{"formula": "orthorhombic Co₃Ni₅", "sg": "Cmmm", "xc": "r2SCAN, for the best-conducting or the mean polarisation", "remark": "above a zero of ε1 at 6.05 eV that is too damped to count", "energy of the lowest plasmon for the best-conducting or the mean polarisation [eV]": 11.64}
{"formula": "Mg3Sn", "sg": "P63/mmc", "xc": "r2SCAN, for the best-conducting or the mean polarisation", "energy of the lowest plasmon for the best-conducting or the mean polarisation [eV]": 12.52}
{"formula": "monoclinic Na₂ZnIn₃", "sg": "Cm", "xc": "r2SCAN, for the best-conducting or the mean polarisation", "remark": "above a zero of ε1 at 0.91 eV that is too damped to count", "energy of the lowest plasmon for the best-conducting or the mean polarisation [eV]": 10.60}
{"formula": "cubic La₄GeTe₃", "sg": "Pm-3m", "xc": "r2SCAN+rVV10, for the best-conducting or the mean polarisation", "remark": "above a zero of ε1 at 1.32 eV that is too damped to count", "energy of the lowest plasmon for the best-conducting or the mean polarisation [eV]": 10.87}
{"formula": "cubic MgCuSn", "sg": "F-43m", "xc": "r2SCAN, for the best-conducting or the mean polarisation", "energy of the lowest plasmon for the best-conducting or the mean polarisation [eV]": 2.03}
{"formula": "Y3Se4", "sg": "R3m", "xc": "r2SCAN, for the best-conducting or the mean polarisation", "remark": "above a zero of ε1 at 1.09 eV that is too damped to count", "energy of the lowest plasmon for the best-conducting or the mean polarisation [eV]": 11.24}
{"formula": "orthorhombic CsNdCuTe₃", "sg": "Cmcm", "case": "wavelength: 1550, thickness: 10", "xc": "r2SCAN, for the best-conducting or the mean polarisation", "remark": "above a zero of ε1 at 1.41 eV that is too damped to count", "energy of the lowest plasmon for the best-conducting or the mean polarisation [eV]": 10.93}
{"formula": "rhombohedral Zr₃O", "sg": "R-3c", "xc": "r2SCAN, for the best-conducting or the mean polarisation", "remark": "above a zero of ε1 at 0.31 eV that is too damped to count", "energy of the lowest plasmon for the best-conducting or the mean polarisation [eV]": 14.50}
{"formula": "trigonal Cu₄ZnS₅", "sg": "P3m1", "xc": "r2SCAN, for the best-conducting or the mean polarisation", "energy of the lowest plasmon for the best-conducting or the mean polarisation [eV]": 1.82}
{"formula": "SrNi2Al9", "sg": "P6/mmm", "xc": "r2SCAN, for the best-conducting or the mean polarisation", "remark": "above a zero of ε1 at 0.97 eV that is too damped to count", "energy of the lowest plasmon for the best-conducting or the mean polarisation [eV]": 14.71}